DFT results

compound  space group  theory  result
SbCl$_5$  P6$_3$/mmc, no. 194  r²SCAN+rVV10  magnetic moment 0.00 μB/formula unit
Ac$_2$MnO$_4$ (actinium manganese oxide)  P4$_2$/ncm, no. 138  r²SCAN+U  total magnetic moment 0.00 μB per formula unit
KBaInH$_6$ (potassium barium indium hydride)  F$\bar{4}$3m, no. 216  HSE06 hybrid DFT  total spin moment per formula unit 0.00 μB
intermetallic MnRu$_2$Al  R$\bar{3}$m, no. 166  r2SCAN meta-GGA  magnetic moment 0.00 μB/formula unit